| formula | space group | theory | remark | result |
|---|---|---|---|---|
| Mn6Co5Ga | Cmmm | r2SCAN | - | net magnetic moment per formula unit 27.15 μB |
| trigonal LaTiO3 (lanthanum titanium trioxide) | P-3m1, No. 164 | PBE | another spin order may be lower | total spin moment 1.0 μB/formula unit |
| rhombohedral YBrF2 | R-3m, No. 166 | r²SCAN+rVV10 | - | net moment 0.00 μB per formula unit |
| Rb2Mn3O4 | C2/c | r²SCAN+U | - | net moment 0.00 μB/formula unit |
| tetragonal Co4Ni16OsPt19 | I4/m, No. 87 | r2SCAN | - | net magnetic moment 31.56 μB per formula unit |
| tetragonal SrLaCuN2 | I41/amd, No. 141 | r2SCAN | - | net moment per formula unit 0.00 μB |
| rhombohedral Pt3Hg2Se2 | R-3m, No. 166 | r2SCAN | - | total spin moment 0.00 μB per formula unit |
| 1T-niobium ditelluride | - | r²SCAN+rVV10 | - | net moment 0.00 μB/formula unit |
| monoclinic PtAl2I8 | C2/m, No. 12 | r²SCAN+rVV10 | - | magnetic moment 0.00 μB per formula unit |
| tetragonal Pb2SnRuO6 | P4/mmm, No. 123 | r2SCAN | doubtful; another spin order may be lower | net magnetic moment per formula unit 2.04 μB |
| orthorhombic GaTi4SbO12 | Immm, No. 71 | r²SCANh | - | net moment 0.00 μB/formula unit |
| triclinic TlPO2F2 (thallium difluorophosphate) | P-1, No. 2 | rev-vdW-DF2 | - | magnetic moment per formula unit 0.00 μB |
| CsZr3ON3 | Pmn21 | r2SCAN | - | net magnetic moment per formula unit 0.00 μB |
| monoclinic Au2SiS3 | Cc, No. 9 | r²SCAN+rVV10 | - | net magnetic moment 0.00 μB/formula unit |
| monoclinic Cr2In4SeS7 | Cm, No. 8 | r2SCAN | another spin order may be lower | total spin moment 7.49 μB per formula unit |
| hexagonal MoVS2Se2 | P-6m2, No. 187 | rVV10 | - | net moment 0.82 μB per formula unit |